DFT results

r2SCAN+rVV10 shifted to the HSE06 gap predicts that Rb4BiNp3Te8 (R-3m) has a calculated absorption onset relative to the band gap of 0.07 eV, a direct absorption edge (α = 10 μm⁻¹) of 2.48 eV, an absorption coefficient at 589 nm from direct transitions of 4.3 per μm and a limiting efficiency of a 0.5-micrometre-thick solar cell based on the direct absorption spectrum of 24.6 %.
r2SCAN gives monoclinic Y2Mn4Al3C3 (C2/c) a number of 4d electrons per yttrium atom in filled states of 2.2, a number of 3d electrons per manganese atom in filled states of 5.6, a centre of gravity of the occupied Mn 3d states with respect to the Fermi energy of -2.63 eV, a number of 3p electrons per aluminum atom in filled states of 2.4, a centre of gravity of the occupied Al 3p states with respect to the Fermi energy of -3.14 eV and a number of 2p electrons per carbon atom in filled states of 3.4.
HSE06 gives monoclinic LiCaI3 (P2_1/m) a calculated direct gap E_g^dir of 4.77 eV.
r2SCAN+rVV10 predicts that SrSb2S4 (Cc) has an electron effective mass m_e* along the b direction of 0.62 mₑ, an effective mass m_n* for electrons 4° away from [10−1] of 0.94 mₑ and an effective mass m_n* for electrons 4° away from [101] of 1.2 mₑ.
r2SCAN gives La4CoIn3 (P4/mmm) a La-5d N(E_F) per eV per La atom of 0.64, a La-4f N(E_F) per eV per La atom of 0.079, a Co-3d N(E_F) per eV per Co atom of 0.16, an In-5s N(E_F) per eV per In atom of 0.039 and an In-5p N(E_F) per eV per In atom of 0.33.
r2SCAN predicts that orthorhombic Sr3BCNCl2 (Pnma) has a bulk modulus B_0 of 49 GPa.
r2SCAN gives tetragonal LaAg2BiO2S2 (P4mm) an ab-plane effective electron mass of 0.21 mₑ and an effective mass of electrons along the crystallographic c axis of 0.64 mₑ.
r2SCAN+rVV10 shifted to the HSE06 gap predicts that tetragonal AcPaS4 (P4/mmm) has a refractive index in the long-wavelength limit of 2.82, an optical permittivity ε_opt of 7.96, a refractive index n (λ = 589 nm) of 3.39, a Δn (long-wavelength limit) of 0.109, a Δn(589 nm) of 0.329 and a direct absorption edge (α = 1 μm⁻¹) of 2.11 eV.
r2SCAN+U predicts that hureaulite (Mn5(HPO4)2(PO4)2·4H2O) has a calculated direct gap E_g^dir of 3.98 eV.
r2SCAN gives cubic NaBa3Si23 (Pm-3n) a real permittivity ε′ at 633 nm of 6.4 and an Im(ε) at 633 nm of 5.7.
r2SCAN predicts that monoclinic SmGd3Al4O12 (Pm) has a distance between the nearest aluminum and oxygen atoms of 1.90 Å, a distance between the nearest gadolinium and oxygen atoms of 2.30 Å and a distance between the nearest samarium and oxygen atoms of 2.32 Å.
PBEsol predicts that neutral Rh on the Ni site (RhNi) in orthorhombic Rh3Ni (Pmmm) (32-site supercell, μ_Rh at the Rh-rich limit) (remark: doubtful: the cells may differ in a second way, such as a distortion that only some of them made, so their differences needn't come from the stated change) has an E_form of 0.13 eV.
r2SCAN+rVV10 predicts that tetragonal Ba2Sc2Bi2S (I4/mmm) has a cell volume per atom of 31.2 Å3/atom.
HSE06 gives an interstitial H atom (H(i)) in tetragonal Sr4SbAsO (I4mm) an E(+/-) - E_VBM of 0.90 eV and an E_CBM - E(+/-) of 0.84 eV.
r2SCAN+rVV10 gives Rb3SrHg2Cl9 (P-3m1) a calculated band gap of 1.83 eV.
r2SCAN+U+rVV10 predicts that triclinic K3Fe2Br8 (P-1) has a density of states at the Fermi energy of 0.65 per eV per atom.
r2SCAN + SOC gives mobile holes (h⁺) in trigonal Sm2O2(CN2) (P-3m1) a thermoelectric power (TEP) at 900 K with doping of 1e+18 per cubic centimetre of 849 μV K⁻¹, a thermoelectric power (TEP) at 900 K with doping of 1e+19 per cubic centimetre of 651 μV K⁻¹, a thermoelectric power (TEP) at 900 K with doping of 1e+20 per cubic centimetre of 452 μV K⁻¹ and a thermoelectric power (TEP) at 900 K with doping of 1e+21 per cubic centimetre of 256 μV K⁻¹.
r2SCAN shifted to the HSE06 gap + SOC predicts that Ca2PbAlF9 (P-1) has a refractive index at 589 nm for light polarized at 45° to b of 1.57, a n(589 nm) at 46° from the a axis of 1.58 and a n(589 nm) at 8° from c of 1.59.
r2SCAN gives monoclinic ZnSc6Se5 (C2/m) a bare conduction-electron plasma energy E_p of 3.40 eV, a minimum principal-axis bare plasma energy ħω_p,min of 3.29 eV, a lowest plasmon energy ħω_pl of 17.90 eV, a −ε_1/ε_2 at 633 nm of 0.17, a fraction of incident sunlight absorbed by an opaque specimen of 54 % and a VLT (10 nm film) of 49 %.
r2SCAN gives tetragonal Y2PdAl(110) (P4/mmm) a workfunction of 3.44 eV.
r2SCAN predicts that Zn2Si2AsP3 (C2) has a Zn RMS displacement per axis at 0 K of 0.046 Å, a Si RMS displacement per axis at 0 K of 0.047 Å, an As RMS displacement per axis at 0 K of 0.039 Å and a P RMS displacement per axis at 0 K of 0.047 Å.
PET-OMat-S (machine-learned potential) gives orthorhombic Ca2Zn4B4ON (Cmmm) (lattice fixed to that of Ca2Co4B4ON) a lowest Γ-point phonon frequency excluding acoustic modes (imaginary reported as negative) of -59.49 1/cm.
HSE06 predicts that CB electrons in double perovskite Cs2NaSmCl6 has a maximum power factor divided by relaxation time at room temperature of 17 ×10¹⁰ W/(m K² s), a maximum power factor divided by relaxation time at 600 K of 35 ×10¹⁰ W/(m K² s) and a maximum power factor divided by relaxation time at 900 K of 41 ×10¹⁰ W/(m K² s).
r2SCAN gives monoclinic Ti3TaMn (C2/m) a distance between the nearest titanium and manganese atoms of 2.50 Å, a distance between the nearest tantalum and manganese atoms of 2.61 Å and a d_NN(Ti–Ti) of 2.80 Å.